Rb₂Y₂NpO₆ in C2/m, 237Np Mössbauer spectrum
functional: r²SCAN
Np IS vs. NpAl₂: -7 mm/s

NaBiZn2F8 in Cmmm
functional: r²SCAN
effective mass of electrons along the crystallographic b axis: 0.62 m_e
effective electron mass in the c direction: 1.1 m_e
electron mass parallel to the a-axis: 1.2 m_e

ordered Cd₀.₈Zn₀.₂Te in R3m, F dopant on a Te site (FTe), site 3a: 0 0 0.15
functional: r²SCAN+rVV10 with HSE06 band edges
charge-state transition level (−/+) referenced to the VBM: 1.22 eV
charge-state transition level (−/+) under the CBM: 0.35 eV

Sc6Ru5Pd in Immm
functional: r²SCAN
shortest Sc–Ru bond length: 2.74 Å
shortest Sc–Pd bond length: 2.81 Å

LaNiCu₂ in R3m
functional: HSE06
formation energy per atom: -0.18 eV/atom

YMo2Fe2 in I4/mmm
functional: r²SCAN
principal component of the electric field gradient at the iron site: -2.71 ×10²¹ V/m²
EFG asymmetry parameter η at the Fe site: 0.00

Sr₂Al₂O₅ in Ima2
functional: r²SCAN
calculated smallest direct band-gap energy Eg,dir: 3.57 eV

monolayer WS₂–amorphous La₀.₈Nb₀.₂O₁.₇ interface
functional: dielectric-dependent PBE0
remark: a learned potential made the glass; this method failed its lab check
calculated electronic band gap of the insulating layer: 5.429 eV

YZr3Ir2 in Pmc21
functional: r²SCAN
CIELAB lightness L*: 74
redness (a*): 1
CIELAB b* (+ yellow, − blue): 4
chroma (C*ab): 4

Mg₂Al₃GaO₈ in Cm
functional: r²SCAN
static dielectric constant ε0: 15.8

Sr₄Rh₂Zn₃ in C2/m
functional: r²SCAN
imaginary dielectric function ε2 (interband only) at 3 eV: 6.9
imaginary dielectric function ε2 (interband only) at 5 eV: 3.7

stannite CuZn₂GaSe₄ in I4̄2m
functional: r²SCAN with spin–orbit coupling
remark: The undoped crystal's own electrons and holes change the coefficient by 10 μV/K or more up to 10¹⁸ per cm³ at 900 K, and the second set's often at heavier doping and lower temperature too. Those values hang on the gap, and on giving electrons and holes the same relaxation time. r2SCAN usually makes a gap too narrow. HSE06 gives these bands a gap of 1.73 eV
intrinsic Seebeck coefficient at 600 K with DOS scattering: -825 μV K⁻¹
intrinsic Seebeck coefficient at 900 K with DOS scattering: -532 μV K⁻¹

HfTi2AlC in P4/mmm
functional: r²SCAN
rigidity modulus: 94.6 GPa
Young's modulus E: 237 GPa
Poisson's ratio ν: 0.25
density: 6.70 g/cm³
bulk modulus (K): 159 GPa
universal elastic anisotropy (AU): 0.22

α-cristobalite germanium oxide
functional: r²SCAN
remark: signs depend on the cell's orientation
electronic EO coefficient r41^el: 0.00 pm/V

Rb₃TbSc₂Se₆ in C2/m
functional: r²SCAN+rVV10
mean atomic volume: 28.2 Å³/atom

RbAgCoCl₄ in P2₁/m
functional: r²SCAN+U+rVV10 shifted to the HSE06 gap
threshold energy for direct absorption of 1 per micrometer: 4.37 eV
calculated absorption onset relative to the band gap: 0.13 eV
threshold energy for direct absorption of 10 per micrometer: 4.70 eV
absorption coefficient at 589 nm from direct transitions: 0.00 per μm
ideal solar cell efficiency for a 0.5 μm thick absorber with direct absorption only: 0.0 %

Sr₆AlGaO₂ in P4/mmm, P4/mmm site ordering, fraction of unlike pairs = 33%
functional: BEEF-vdW
mean atomic volume: 28.0 Å³/atom

Ta₄C₃Si in Pmm2
functional: optB88-vdW
density of states within about 0.2 eV of the Fermi energy: 0.318 states/eV per atom

GeGaBiSe in P3m1
functional: r²SCAN+D3(BJ)
bulk modulus B0: 32 GPa

AgCu₂PdCl₆ in P1̄
functional: r²SCAN+U+rVV10
principal component of the electric field gradient at the silver site: -1.90 ×10²¹ V/m²
EFG asymmetry parameter η at the Ag site: 0.62
principal component of the electric field gradient at the copper site: 7.49 ×10²¹ V/m²
EFG asymmetry parameter η at the Cu site: 0.06
modulus of the copper nuclear quadrupole coupling e²Qq/h: 39.8 MHz
highest Cu NQR frequency: 19.9 MHz

NaBa₄Ga₂B₈O₁₈Br₃ in P4₂nm
functional: r²SCAN
modulus of the barium nuclear quadrupole coupling e²Qq/h: 51.5 MHz
highest Ba NQR frequency: 29.2 MHz
principal component of the electric field gradient at the gallium site: -1.64 ×10²¹ V/m²
EFG asymmetry parameter η at the Ga site: 0.12
modulus of the gallium nuclear quadrupole coupling e²Qq/h: 6.78 MHz
highest Ga NQR frequency: 3.40 MHz

ScHSSe in Cmc21, +2% biaxial strain in the (010) plane
functional: HSEsol
calculated direct band gap: 2.440 eV
median energy of optical excitations: 5.969 eV

Ba₂LaSc₂AlO₈ in Pmc2₁
functional: r²SCAN
calculated energy gap: 4.04 eV

gadolinium orthovanadate in P4/nbm, -3% strain applied along the [110] axis
functional: HSE06
net spin moment: 1.17 Bohr magnetons per atom